Task: estimate the DFT (r2SCAN) result for Nb6MoMn [Cmmm].
Answer: unit-cell volume 267.6 Å³, number of formula units Z 2 and volume per atom 16.72 Å³

Task: estimate the DFT (r2SCAN) result for CuNiSr₂As₂ [P-6m2, no. 187].
Answer: unit-cell volume 131.6 Å³ and number of formula units Z 1

Task: estimate the DFT (r2SCAN) result for AlMg₂BiSe₅ [P3m1, no. 156].
Answer: unit-cell volume 224.0 Å³, number of atoms in the cell 9 and volume per atom 24.89 Å³

Q: What does vdW-DF2 give for Dy₂Ba₃P₄S₁₆ [Pbcn, no. 60]?
A: The unit-cell volume is 2703 Å³ and the number of formula units Z is 4.

Q: What does DFT (LDA) give for anatase (TiO₂)?
A: The unit-cell volume (12 atoms) is 132.1 Å³.

Task: estimate the DFT (r2SCAN) result for SnCdO₃ [R3c, no. 161].
Answer: unit-cell volume (hexagonal axes) 371.7 Å³ and number of formula units Z 6

Q: What does DFT (LDA) give for AlGa₂InSb₂As₂ [Cm, no. 8]?
A: The unit-cell volume is 419.3 Å³ and the number of formula units Z is 2.

Task: estimate the DFT (PBEsol) result for YbHCl [P4/nmm].
Answer: unit-cell volume (Z = 2) 92.23 Å³ and volume per atom 15.37 Å³